First-principles data

According to HSE06+D3, In2GeS in I-42d has a cell volume of 427.7 Å³ and a number of formula units Z of 4.
According to r2SCAN+rVV10, LaNiSb in P63/mmc has a unit cell volume (6 atoms) of 141.0 Å³ and a volume per atom of 23.51 Å³.
At the SevenNet-0 (machine-learned potential) level, Ag2HgGeS3Te in Cm shows a unit cell volume of 416.7 Å³ and a number of formula units Z of 2.
At the r²SCAN level, LaPd6Ag in P4/mmm shows a unit cell volume (Z = 1) of 136.0 Å³ and a volume per atom of 17.00 Å³.
At the GFN1-xTB (tight binding) level, In2Ga2BAs5 in R3m shows a cell volume V (hexagonal axes) of 680.1 Å³ and a number of formula units Z of 3.
According to PET-OMat-S (machine-learned potential), Sr2NBr in R3m has a conventional cell volume (hexagonal axes) of 301.0 Å³ and a number of atoms in the cell of 12.
At the r²SCAN level, La3Ti2N6 in I4/mmm shows a unit cell volume (Z = 2) of 320.1 Å³.
According to HSEsol, Cu16Zn7InSn8NTe7Se24 in Cm has a volume of the conventional unit cell (Z = 2) of 3022 Å³.
According to r²SCAN, BaWN3 in C2/m has a unit cell volume of 337.6 Å³ and a number of atoms in the cell of 20.
According to r²SCAN, KZnSb in P63/mmc has a unit cell volume (Z = 2) of 187.0 Å³.
According to MACE-MPA-0 (machine-learned potential), InAl3O6 in R3 has a volume of the unit cell (hexagonal axes, 30 atoms) of 291.0 Å³.
According to DFT-LDA, ZnNi2O4 in Cmcm (remark: not the ground state; doubtful) has a cell volume (28 atoms) of 237.0 Å³.
According to r²SCAN, ScIrGa3 in Pm-3m has a volume of the unit cell (15 atoms) of 241.6 Å³.
According to optPBE-vdW, Ti2ZrSe5Te in P3m1 has a volume of the unit cell of 226.3 Å³ and a number of formula units Z of 1.
At the GGA-PBEsol level, BaCaSnP2 in Cmc21 shows a unit cell volume of 547.5 Å³ and a number of formula units Z of 4.
According to HSEsol, Cr2PdNi3P3 in Amm2 has a cell volume (Z = 2) of 211.2 Å³.
At the GGA-PBEsol level, PdNi3GeSi in P3m1 shows a unit-cell volume of 71.09 Å³ and a number of formula units Z of 1.
At the r²SCAN level, MoC in Cmcm shows a conventional cell volume (8 atoms) of 90.30 Å³.
At the PET-MAD-S 1.6 (machine-learned potential) level, Cu2SnO3 in Imm2 shows a cell volume V of 153.6 Å³ and a number of formula units Z of 2.
According to PET-MAD-S 1.6 (machine-learned potential), Cs2LiRhF6 in Fm-3m has a conventional cell volume of 630.3 Å³, a number of formula units Z of 4 and a volume per atom of 15.76 Å³.
According to r²SCAN, InAl3As3Bi in Amm2 has a volume of the conventional unit cell (16 atoms) of 421.1 Å³ and a volume per atom of 26.32 Å³.
At the r²SCAN level, KAuS2 in P4/mbm shows a cell volume (Z = 2) of 198.8 Å³.
According to r²SCAN, Ta4Nb5V in P4/mmm has a cell volume (Z = 1) of 177.1 Å³.
According to SevenNet-l3i5 (machine-learned potential), Li2CoMn3O8 in R-3m has a unit-cell volume (hexagonal axes) of 427.4 Å³ and a number of atoms in the cell of 42.